crystal; space group; case; method; remark; result
Bi2Te3; C2/m; -; r2SCAN+rVV10; elastically unstable; elastic tensor component C46 15.9 GPa
monoclinic yttrium gold oxide YAuO₃; P2₁/m; at 600 K; r2SCAN meta-GGA; -; "median speed of the phonons responsible for heat conduction along the hardest heat-flow direction 1.5 km/s; median lifetime of heat-carrying phonons along the direction of lowest thermal conductivity 6.4 ps"
monoclinic Ba₆FO₅; C2/m; -; r2SCAN meta-GGA; -; "ħω_p (intraband, unscreened) 2.89 eV; minimum unscreened plasma energy over polarizations 2.83 eV; lowest bulk plasmon energy 1.55 eV; above-plasmon transparency window width 3.05 eV; solar absorptance αs (opaque) 65 %; daylight transmission at 10 nm thickness 98 %"
Ac2PuN4; I4/mmm; -; r2SCAN meta-GGA; -; "magnetisation μ0M 0.19 T; P(EF) 100 %"
rhombohedral iron indium aluminum oxide FeIn₂AlO₆; R3; at 600 K; r2SCAN+U; -; "phonon thermal conductivity along the a axis 5.0 W/m-K; lattice thermal conductivity along [010] 5.0 W/m-K; κ_lat (c axis) 5.0 W/m-K"
tetragonal Hf₂N₂O; I4/mmm; at 300 K; r2SCAN meta-GGA; -; "median MFP of heat-carrying phonons 120 nm; median group velocity of heat-carrying phonons 3.2 km/s; median relaxation time of heat-carrying phonons 37 ps"
tetragonal AgFPbSe; P4/nmm; (101)-oriented surface, 11.2 Å film; DFT-LDA; -; valence band maximum below the vacuum level 5.32 eV
C24H40N2O4; P-1; -; HSE06 hybrid DFT; -; computed E_gap 4.89 eV
cubic intermetallic HfMnAuRh; F4̄3m; on the lattice of HfMnRuRh; DFT (PBEsol); -; net magnetization 1.03 μ_B/atom
monoclinic lithium lanthanum indium chloride LiLaIn₂Cl₆; C2/m; -; r2SCAN+rVV10; -; "m*_DOS (electrons) 0.60 m₀; 300 K effective density of conduction-band states NC 1.2e+19 cm^-3; spacing of the two lowest CBs 0.56 eV; hole eff. mass 2.0 m₀; valence band DOS mass 3.8 m₀; hole effective density of states (Nv) at room temperature 1.8e+20 cm^-3"
cubic barium gadolinium americium oxide Ba₂GdAmO₆; Fm3̄m; -; r2SCAN meta-GGA; -; "distance to the convex hull 0.0 meV per atom; cohesive energy of the solid 5.88 eV per atom; theoretical density 7.70 g/cc; formation energy with SOC -3.198 eV per atom"
monoclinic rhodium tin telluride RhSnTe₄; C2/m; -; r2SCAN+rVV10; -; "Vzz(Rh) -2.03 ×10²¹ V/m²; EFG asymmetry parameter η at the Rh site 0.70; Vzz(Sn) -6.19 ×10²¹ V/m²; EFG asymmetry parameter η at the Sn site 0.28"